Calculated properties

At the r²SCAN-L level, hexagonal epsilon-niobium(III) nitride shows a unit cell volume (Z = 4) of 87.11 Å³.

According to MACE-MPA-0 (machine-learned potential), barium telluride (Ba$_2$Te$_3$) (I4$_1$md, tetragonal) has a conventional cell volume of 806.2 Å³ and a number of atoms in the cell of 20.

According to r²SCAN, MgPb$_3$S$_2$SeTe (I4mm, tetragonal) has a unit cell volume (32 atoms) of 901.3 Å³.

At the MACE-MPA-0 (machine-learned potential) level, CsICl2 (R-3m) shows a unit cell volume (hexagonal axes) of 469.1 Å³ and a number of atoms in the cell of 12.

At the PET-OMat-S+D3(BJ) (machine-learned potential) level, Hg$_4$SSe$_3$ (P$\bar{4}$3m, cubic) shows a volume of the unit cell (8 atoms) of 228.8 Å³.

At the r²SCANh level, rock-salt stannous telluride (Fm$\bar{3}$m, cubic) shows a cell volume V (Z = 4) of 258.4 Å³ and a volume per atom of 32.30 Å³.

According to SevenNet-l3i5 (machine-learned potential), cesium potassium uranium bromide (CsKUBr$_6$) (F$\bar{4}$3m, cubic) has a volume of the conventional unit cell of 1451 Å³ and a number of atoms in the cell of 36.

According to PBEsol, V$_2$FeAu intermetallic (P4/mmm, tetragonal) has a cell volume V of 53.51 Å³, a number of formula units Z of 1 and a volume per atom of 13.38 Å³.

At the r²SCAN level, BiLu$_2$Sc$_2$SiTe$_2$ (C2/m, monoclinic) shows a cell volume V of 415.4 Å³ and a number of atoms in the cell of 16.

According to MS2, cesium potassium selenide (CsKSe) (F$\bar{4}$3m, cubic) has a unit-cell volume (Z = 4) of 532.7 Å³.

At the PBEsol level, lead mercury telluride (Pb$_4$HgTe$_5$) (I4/mmm, tetragonal) shows a unit cell volume of 644.9 Å³ and a number of atoms in the cell of 20.

At the PBE level, barium titanium tin oxide (Ba$_3$Ti$_2$SnO$_9$) (Amm2, orthorhombic) shows a volume of the conventional unit cell (Z = 2) of 407.0 Å³.

At the PET-OMAD-S (machine-learned potential) level, calcite calcium carbonate shows a conventional cell volume (hexagonal axes) of 364.4 Å³, a number of formula units Z of 6 and a volume per atom of 12.15 Å³.

At the PBEsol level, indium(II) sulfide (P6$_3$mc, hexagonal) shows a volume of the unit cell of 107.7 Å³ and a number of formula units Z of 2.

At the PW91 level, strontium lead molybdenum oxide (Sr$_2$PbMoO$_6$) (Fm$\bar{3}$m, cubic) shows a unit-cell volume of 639.8 Å³ and a number of formula units Z of 4.

According to PET-OMAD-S (machine-learned potential), calcium gallium silicide (CaGa$_2$Si$_2$) (P6$_3$/mmc, hexagonal) has a volume of the conventional unit cell of 203.5 Å³ and a number of formula units Z of 2.

At the HSE06 level, CdAlAsO (Pca21) shows a cell volume of 302.9 Å³, a number of formula units Z of 4 and a volume per atom of 18.93 Å³.

According to PET-OMat-S (machine-learned potential), NbNi$_2$Zn$_3$ intermetallic (P4/mmm, tetragonal) has a unit-cell volume (6 atoms) of 80.55 Å³ and a volume per atom of 13.43 Å³.

According to r²SCAN+rVV10, WNi4Al3 (I4/mmm) has a unit cell volume of 195.7 Å³, a number of atoms in the cell of 16 and a volume per atom of 12.23 Å³.

At the HSE06 level, Al$_2$BGaInSb$_5$ (Cm, monoclinic) shows a cell volume V (20 atoms) of 553.1 Å³.

At the MACE-MPA-0+D3(BJ) (machine-learned potential) level, delafossite CuInO2 (R-3m) shows a cell volume (hexagonal axes, Z = 3) of 168.5 Å³.

At the r²SCAN level, lithium rhodium platinum silicide (LiRhPtSi) (F$\bar{4}$3m, cubic) shows a conventional cell volume (16 atoms) of 196.3 Å³.

At the PBEsol level, Ca$_6$N$_2$PSb (P4/mmm, tetragonal) shows a volume of the unit cell of 213.1 Å³ and a number of atoms in the cell of 10.

At the LDA level, CsKCaBrI3 (Imm2) shows a conventional cell volume of 581.8 Å³, a number of atoms in the cell of 14 and a volume per atom of 41.56 Å³.